| Formula | Space group | Functional | Remark | Result |
|---|---|---|---|---|
| Au6PbBi | Pmm2 | DFT (PBEsol) | - | conventional cell volume 162.9 Å³; number of atoms in the cell 8 |
| NbTaLi₂O₆ | C2 | DFT (PBEsol) | - | conventional cell volume 238.2 Å³; number of formula units Z 2 |
| SnZnKRb | P2₁/m | HSE06 hybrid DFT | - | conventional cell volume 306.3 Å³; number of formula units Z 2 |
| B1 InP | - | GFN1-xTB (tight binding) | - | conventional cell volume (Z = 4) 160.6 Å³; volume per atom 20.07 Å³ |
| RuYCa₂O₆ | P2₁/c | r2SCAN meta-GGA | - | conventional cell volume (20 atoms) 254.4 Å³ |
| IrRu₄Y₂B₄ | Fmmm | r2SCAN meta-GGA | - | conventional cell volume 601.5 Å³; number of formula units Z 4; volume per atom 13.67 Å³ |
| Rb₂Zn₃Se₄O₁₂ | P2₁/c | r2SCAN meta-GGA | - | conventional cell volume (84 atoms) 1479 Å³ |
| Sb8Te9 | R-3m | PBE+D3(BJ) | - | conventional cell volume (hexagonal axes, 51 atoms) 1598 Å³ |
| ZrHfN2 | P4/mmm | MACE-MPA-0 (machine-learned potential) | - | conventional cell volume 47.76 Å³; number of formula units Z 1; volume per atom 11.94 Å³ |
| Ga₄P₃N | P4̄3m | DFT (PBEsol) | - | conventional cell volume (8 atoms) 140.9 Å³ |
| Ti3Au5 | P4/mmm | BEEF-vdW | - | conventional cell volume 141.2 Å³; number of atoms in the cell 8 |
| CuPd₅P | P4/mmm | DFT (PBEsol) | - | conventional cell volume 99.65 Å³; number of formula units Z 1; volume per atom 14.24 Å³ |
| hcp Tb | P6₃/mmc | DFT (PBE) | - | conventional cell volume (2 atoms) 64.90 Å³; volume per atom 32.45 Å³ |
| AlGaSc₂N₄ | I4̄ | PET-OMat-S (machine-learned potential) | - | conventional cell volume 205.5 Å³; number of formula units Z 2 |
| hcp Cd | - | WC | - | conventional cell volume 41.31 Å³; number of atoms in the cell 2 |
| Sr2TiRuO6 | I4/m | SevenNet-0 (machine-learned potential) | - | conventional cell volume (20 atoms) 247.3 Å³ |
| WBaS₄ | I4₁/a | r2SCAN meta-GGA | - | conventional cell volume 692.6 Å³; number of formula units Z 4; volume per atom 28.86 Å³ |
| Ho2Co4Cu2P5 | I4/mmm | DFT (PBE) | - | conventional cell volume (Z = 2) 361.9 Å³ |
| FePS₃ | C2/m | B3LYP | it relaxed far from the starting structure | conventional cell volume 708.6 Å³; number of formula units Z 4 |
| InHf₄GeN₂ | P6̄m2 | DFT-LDA | - | conventional cell volume 122.2 Å³; number of atoms in the cell 8 |
| cubic ZrN | - | LAK | - | conventional cell volume 99.15 Å³; number of atoms in the cell 8; volume per atom 12.39 Å³ |
| AlGa₄As₃N₂ | C2 | r2SCAN meta-GGA | - | conventional cell volume (20 atoms) 343.4 Å³ |
| ordered Mg₀.₄Zn₀.₆S₀.₂Se₀.₈ | R3m | HSE06 hybrid DFT | - | conventional cell volume (hexagonal axes, 30 atoms) 711.4 Å³ |
| B2 W₀.₅Mo₀.₅ | - | SCAN | - | conventional cell volume (2 atoms) 31.12 Å³; volume per atom 15.56 Å³ |